Q: What does r2SCAN give for LiOSr in No. 129?
A: The absolute reflectance anisotropy between polarizations at 633 nm is 11 points and the CIELAB a* − b* is 19.

Task: estimate the HSE06 result for Cd3HgMn2Te6 in No. 156 (remark: not the ground state).
Answer: mean atomic volume 34.5 Å³ per atom

Q: What does r2SCAN give for Ag4Ba3Sr in No. 25?
A: The 44 component of the elastic stiffness tensor in Voigt notation is 15.5 GPa, the 55 component of the elastic stiffness tensor in Voigt notation is 12.4 GPa and the 66 component of the elastic stiffness tensor in Voigt notation is 13.7 GPa.

Task: estimate the derived from DFT (r2SCAN) result for wurtz-stannite CdLi2S4Si.
Answer: r²SCAN bandgap before the G₀W₀ correction 3.22 eV

Q: What does r2SCAN give for BiZnZr6 in No. 200?
A: The electronic density of states at the Fermi level N(E_F) is 0.94 per eV per atom.

Q: What does r2SCAN give for CuIn4Rh5 in No. 123?
A: The average volume of rhodium atoms by Bader partitioning is 17.4 Å^3, the average volume of copper atoms by Bader partitioning is 11.3 Å^3 and the average volume of indium atoms by Bader partitioning is 14.6 Å^3.

Q: What does r2SCAN+SOC give for C4H14GaN in No. 62?
A: The spin splitting ΔE_VB is 0.00 meV, the spin-splitting parameter α of the valence band is 0.00 eV Å, the conduction-electron spin splitting is 0.00 meV and the spin-splitting coefficient α_CB is 0.00 eV Å.

Q: What does r2SCAN+rVV10 give for AgAlMg2Te4 in No. 121 (at a temperature of 300 K)?
A: The frequency ω at which the normalized cumulative κ_L of 100 nm grains reaches 50% is 36 cm^-1 and the frequency ω at which the normalized cumulative κ_L of 100 nm grains reaches 90% is 89 cm^-1.

Task: estimate the r2SCAN result for AgBi2InS5 in No. 36.
Answer: modulus of rigidity 14.6 GPa, Young modulus 38.8 GPa, Poisson's ratio 0.33, ρ 6.03 g/cc, inverse volume compressibility 37.4 GPa and universal anisotropy index A^U 0.77

Q: What does PBEsol+DMFT give for CCoFe2La in No. 123?
A: The maximum long-time d-shell magnetic moment in the paramagnetic phase is 1.471 μB, the largest instantaneous d-shell magnetic moment is 2.172 μB and the quasiparticle mass renormalization is 3.285.

Q: What does r2SCAN give for GeO2 in No. 33?
A: The maximum longitudinal piezoelectric coefficient e_33* is 0.41 C m⁻², the highest longitudinal piezoelectric charge constant d is 8.7 pC/N, the largest piezoelectric shear constant d is 14.4 pC/N, the absolute hydrostatic piezoelectric constant d_h is 5.6 pC/N, the max. longitudinal piezo voltage constant g is 167 mV m/N and the largest squared thickness coupling factor is 6.5 %.

Task: estimate the r2SCAN result for Al2Au4Sn in No. 166.
Answer: 11 component of the elastic stiffness tensor in Voigt notation 139 GPa, 12 component of the elastic stiffness tensor in Voigt notation 93.7 GPa, 13 component of the elastic stiffness tensor in Voigt notation 76.8 GPa, 33 component of the elastic stiffness tensor in Voigt notation 153 GPa, 44 component of the elastic stiffness tensor in Voigt notation 15.2 GPa and 14 component of the elastic stiffness tensor in Voigt notation -3.9 GPa

Q: What does r2SCAN give for SnY5Zn2 in No. 140?
A: The N(E_F) with SOC is 0.55 per eV per atom.

Q: What does DD-r2SCANH give for C7H5NO5 in P-1 (+0.8% biaxial strain in the (100) plane)?
A: The theoretical smallest direct gap is 5.173 eV.

Task: estimate the PET-MAD-S 1.6 (machine-learned potential) result for NbSbV2 in No. 40.
Answer: formation energy from the elements -0.24 eV per atom

Q: What does GAM give for PtW8 in No. 139 (P = 8 GPa)?
A: The density of states N(E) averaged over approximately E_F ± 0.2 eV is 0.738 states/eV per atom.